Calculated properties

Calculations on Y<sub>3</sub>CuSiS<sub>7</sub> (No. 173) with HSEsol yield a unit cell volume (24 atoms) of 465.1 Å³.
Calculations on KLiBeF<sub>4</sub> (No. 159) with r2SCAN meta-GGA yield a volume of the unit cell (Z = 2) of 187.5 Å³ and a volume per atom of 13.39 Å³.
With r2SCAN meta-GGA, we obtain for Y<sub>2</sub>MnCoPb<sub>2</sub> (No. 115) (remark: doubtful) a volume of the conventional unit cell (6 atoms) of 140.9 Å³.
Calculations on Lu<sub>2</sub>SbO<sub>2</sub> (No. 139) with MACE-MPA-0 (machine-learned potential) yield a volume of the conventional unit cell of 184.2 Å³ and a number of formula units Z of 2.
Calculations on Pd<sub>2</sub>HgCoO<sub>4</sub> (No. 12) with PET-OMAD-S (machine-learned potential) yield a cell volume V (16 atoms) of 204.1 Å³.
Calculations on LiInO2 (I41/amd) with SCAN yield a volume of the unit cell (16 atoms) of 173.2 Å³.
Calculations on CoFe<sub>3</sub> (No. 123) with DFT (PBE) yield a unit-cell volume (4 atoms) of 46.16 Å³ and a volume per atom of 11.54 Å³.
Calculations on Cs<sub>3</sub>RbRh<sub>2</sub>O<sub>6</sub> (No. 12) with r2SCAN+rVV10 yield a volume of the conventional unit cell (24 atoms) of 572.2 Å³.
Calculations on Ru2SiGe (Fm-3m) with r2SCAN meta-GGA yield a unit-cell volume of 208.4 Å³ and a number of formula units Z of 4.
Calculations on HgTl (No. 221) with r2SCAN meta-GGA yield a cell volume (2 atoms) of 56.32 Å³.
Calculations on NaOH (No. 129) with r2SCAN+rVV10 yield a volume of the conventional unit cell of 60.72 Å³ and a number of atoms in the cell of 6.
With DFT (PBEsol), we obtain for tetragonal FeRuSrGe2 (I-4m2, tetragonal) a conventional cell volume of 180.2 Å³, a number of formula units Z of 2 and a volume per atom of 18.02 Å³.
With DFT (PBEsol), we obtain for CaYCuZn (F-43m) a unit-cell volume (16 atoms) of 341.2 Å³.
With r2SCAN+rVV10, we obtain for SrCu<sub>3</sub>O<sub>4</sub> (No. 65) a conventional cell volume of 208.3 Å³, a number of formula units Z of 2 and a volume per atom of 13.02 Å³.
With DFT (PBEsol), we obtain for TaNb<sub>4</sub>C<sub>5</sub> (No. 12) a conventional cell volume of 219.7 Å³, a number of formula units Z of 2 and a volume per atom of 10.99 Å³.
Calculations on Ga<sub>5</sub>Sb<sub>4</sub>Bi (No. 160) with DFT (PBE) yield a unit cell volume (hexagonal axes) of 922.1 Å³ and a number of atoms in the cell of 30.